C26H28Cl2CuN4O8 [P-1]
functional: r2SCAN+rVV10
mean Bader atomic volume of nitrogen: 10.8 Å^3
mean Bader atomic volume of hydrogen: 5.5 Å^3
mean Bader atomic volume of copper: 12.1 Å^3
mean Bader atomic volume of carbon: 8.5 Å^3
mean Bader atomic volume of oxygen: 16.0 Å^3
mean Bader atomic volume of chlorine: 33.8 Å^3

ZnNi2Ga [P4/mmm]
functional: TM
volume per atom: 11.7 Å³ per atom